Calculated properties

At the DFT (r2SCAN) level, the (0 0 1) face of orthorhombic SnPtSm (Pnma, No. 62) (top layer Sm, then PtSn) shows a mean tensile surface stress (τ_11 + τ_22)/2 of 2.0 N/m. According to a learned potential, amorphous Si57Ta43 oxynitride with 11% N has a volumetric mass density of 4.410 g/cm³, a number density n of 64.826 atoms/nm³ and a mean cationic coordination number of 4.481. At the DFT (r2SCAN) level, L12 CuPd₃ shows a maximum phonon wavenumber of 260 1/cm, a centroid of the phonon DOS of 149 1/cm, a Debye temperature θ_D from the average phonon frequency of 287 K, a widest phononic band gap of 0 1/cm, an energy of zero-point lattice vibrations of 27.8 meV/atom and a c_v at 298 K of 0.249 J g⁻¹ K⁻¹. According to DFT (r2SCAN), Fe2NiPt (I4/mmm) has a closest Fe–Fe contact distance of 2.61 Å and a nearest-neighbour Ni–Pt distance of 2.61 Å. According to DFT-PBEsol, the (1 0 1) face of tetragonal ZnPt₅ (P4/mmm, No. 123) (10.7 Å thick) (remark: doubtful) has a density of electronic states g(E) within roughly 0.2 eV on either side of the Fermi level of 1.220 states/eV per atom. According to DFT (r2SCAN), monoclinic Am₃BiO₃ (C2/m, No. 12) has a mean atoms-in-molecules (AIM) basin volume for Bi of 39.6 Å^3, a mean atoms-in-molecules (AIM) basin volume for Am of 20.9 Å^3 and a mean atoms-in-molecules (AIM) basin volume for O of 14.2 Å^3. At the r²SCAN with spin–orbit coupling level, negative charge carriers (e⁻) in monoclinic Ga₂TeSe₂ (Cc, No. 9) shows a (PF/τ)_max (300 K) of 17 ×10¹⁰ W/(m K² s), a (PF/τ)_max (600 K) of 44 ×10¹⁰ W/(m K² s) and a (PF/τ)_max (900 K) of 68 ×10¹⁰ W/(m K² s). According to DFT (r2SCAN), Ni4As3SeS4 (R3) has a worst-axis resistivity scaling figure of merit ρ_0 × λ of 46.1 ×10⁻¹⁶ Ω m² and a spin polarization P of the electric current of -4 %. According to DFT (r2SCAN), Sr2GaTaO6 (I4/m) has a strontium phonon band centre of 130 1/cm, a gallium phonon band centre of 239 1/cm, a tantalum phonon band centre of 191 1/cm and an oxygen phonon band centre of 418 1/cm. At the r²SCAN+rVV10 level, Ga2Se2S (Imm2) shows a linear pressure coefficient of E_g of 58.4 meV/GPa, a calculated dE_g/d ln V of -2.16 eV, a calculated hydrostatic deformation potential of the lowest direct gap (dE/d ln V) of -1.79 eV and a B of 37.0 GPa. At the DFT (r2SCAN) level, monoclinic PmPb₃NaO₅ (P2₁/m, No. 11) shows a ρ_calc of 7.34 g/cm³ and a decomposition energy ΔE_d (compound minus competing phases) of 36 meV/atom. According to r²SCAN+U and HSE06, rhombohedral VTiO₃ (R3c, No. 161) has a static dielectric constant κ of 31. According to DFT (r2SCAN), CaPd6Sb4 (P-6m2) has a colour parameter L* of 76, a CIELAB red-green coordinate a* of 2, a CIELAB b* of 14 and a CIELAB chroma of 14. According to DFT (r2SCAN), PtP2O7 (P-1) has a calculated band-gap energy of 2.0 eV. According to r²SCAN+rVV10, La5PdSe4 (I4/mmm) has a magnetization M of 0.0 Bohr magnetons per atom. At the DFT (r2SCAN) level, tetragonal Sc₄GeSe₃ (I4/mmm, No. 139) shows a nearest-neighbour Sc–Ge distance of 2.64 Å and a nearest-neighbour Sc–Se distance of 2.73 Å. At the DFT (r2SCAN) level, ZrCu8In3 (R3m) shows a plasma frequency ω_p of 3.44 eV, a root-mean-square Fermi velocity of 5.04 ×10⁵ m/s, a ρ_0 × λ of 24.2 ×10⁻¹⁶ Ω m², a lowest plasma frequency ω_p of 3.43 eV, a largest principal plasma frequency of 3.45 eV and a figure of merit ρλ along the optimal transport axis of 23.7 ×10⁻¹⁶ Ω m². At the DFT (r2SCAN) level, La2Ga3Al5 (Ibam) shows a volume-normalized absorption cross section of a small nanosphere in water (400–700 nm) of 11 μm²/μm³ and a volume-normalized absorption cross section of a small nanosphere in water (700–1350 nm) of 4.1 μm²/μm³. At the hybrid DFT (HSE06) level, cubic GaCuYMg (F4̄3m, No. 216) shows a calculated band-gap energy of 0.0 eV. At the r²SCAN with spin–orbit coupling level, negative charge carriers (e⁻) in orthorhombic AlTlSiO₄ (Pnma, No. 62) shows a thermoelectric power at 600 K and a carrier density of 1e+18 cm⁻³ of -511 uV/K, a thermoelectric power at 600 K and a carrier density of 1e+19 cm⁻³ of -315 uV/K and a thermoelectric power at 600 K and a carrier density of 1e+20 cm⁻³ of -138 uV/K. According to DFT (r2SCAN), W5Si3 (I4/mcm) has a mean atomic volume of 14 A^3/atom. At the r²SCAN+rVV10 level, C6H6N2O4 (Pc) shows a density-of-states mass of conduction electrons of 13 m_e, an effective density of states in the conduction band at room temperature of 1.2e+21 cm⁻³, an E_CB2 − E_CB1 of 0.00 eV, an effective mass (holes) of 10 m_e, a DOS effective mass m*_DOS (holes) of 10 m_e and an effective valence band density of states (300 K) of 8.4e+20 cm⁻³. At the DFT (r2SCAN) level, tetragonal IrRuMn₂Ti₂Si₂ (P4̄m2, No. 115) shows a Ti 3d PDOS per atom integrated over occupied states of 2.9, a Ti 3d-band center vs. E_F (occupied states) of -2.49 eV, a Mn 3d PDOS per atom integrated over occupied states of 6.1, a Mn 3d-band center vs. E_F (occupied states) of -1.27 eV, a Ru 4d PDOS per atom integrated over occupied states of 7.5 and a Ru 4d-band center vs. E_F (occupied states) of -3.05 eV. According to DFT (r2SCAN), tetragonal InPd₄Ba₄ (P4₂/n, No. 86) has a Ba 5d contribution to N(E_F) in states per eV per Ba atom of 0.65, a Pd 4d contribution to N(E_F) in states per eV per Pd atom of 0.15, an In 5s contribution to N(E_F) in states per eV per In atom of 0.10 and an In 5p contribution to N(E_F) in states per eV per In atom of 0.76.